We ran r2SCAN with spin–orbit coupling on mobile electrons in GaMg$_{2}$SbN$_{4}$ (space group Pmn2$_{1}$, #31) and found that its highest power factor over relaxation time (300 K) is 1.8 ×10¹⁰ W/(m K² s), its highest power factor over relaxation time (600 K) is 4.9 ×10¹⁰ W/(m K² s) and its highest power factor over relaxation time (900 K) is 8.9 ×10¹⁰ W/(m K² s).
When TaPb$_{2}$Tl$_{3}$S$_{6}$ (space group C2/m, #12) is calculated with r2SCAN+rVV10, the distance to the next valence band is 0.40 eV.
When K2Cr2O7 (space group C2/c) is calculated with r²SCAN, the static dielectric constant is 6.4.
We ran SevenNet-0 (machine-learned potential) on silicon phosphide (SiP) (space group P6$_{3}$mc, #186) (remark: doubtful: it includes the strain energy of another functional's geometry) and found that its formation energy is 0.08 eV per atom. Experiment gives SiP (Cmc21) a formation enthalpy of -15 kcal/mol.
When the TiAg$_{3}$Se$_{4}$ (110) surface (space group P-43m, #215) (outermost layer 2 Ag, subsurface Se and, on the other side, outermost layer Se, subsurface AgTiSe$_{2}$) is calculated with r2SCAN+rVV10, the mean surface energy is 0.59 J/m² and the mean tensile surface stress averaged over directions is 0.2 N/m.
When Ni$_{3}$Ca$_{2}$As (space group R-3m, #166) is calculated with HSE (remark: without LO-TO splitting), the highest zone-center phonon frequency is 239 cm⁻¹.
We ran r²SCAN on FeRhIrZn (space group F-43m) and found that its states at Fermi level with spin-orbit coupling is 0.34 per eV per atom and its cohesive energy with spin-orbit coupling is 4.75 eV/atom.
When free holes in sodium hydrogen sulfate (NaHSO$_{4}$) (space group P2$_{1}$/c, #14) is calculated with HSE06 with spin–orbit coupling (remark: The holes are so heavy that they may hop rather than move in bands, which the calculation assumes), the Seebeck coefficient at 900 K (doping 1e+18 per cm³) is 850 μV/K, the Seebeck coefficient at 900 K (doping 1e+19 per cm³) is 652 μV/K, the Seebeck coefficient at 900 K (doping 1e+20 per cm³) is 453 μV/K and the Seebeck coefficient at 900 K (doping 1e+21 per cm³) is 252 μV/K.
When Rb3NiO3 (space group C2/m) is calculated with r2SCAN+U, the largest spin moment within a sphere is 1.84 μB.
When a H interstitial defect (H$_\text{i}$) in Ga$_{7}$ScN$_{8}$ (space group Cm, #8) (at the chemical potential limit most favorable to the defect) is calculated with r2SCAN with HSE06 band edges, the formation energy with Fermi level in mid gap is 0.96 eV.
We ran SCAN on Ba2HgGe (space group Fm-3m) (on the lattice of Sr2HgGe) and found that its density of states within about 0.2 eV of the Fermi level is 0.098 states/eV per atom.
We ran r²SCAN on NiSiAsP$_{2}$ (space group Cm, #8) and found that its states at the Fermi level is 0.30 per eV per atom.